Computed values

HSE12 predicts that B4P2AsSb (space group P3m1) has a computed minimum direct band gap of 1.967 eV and a median energy of optical transitions of 6.612 eV.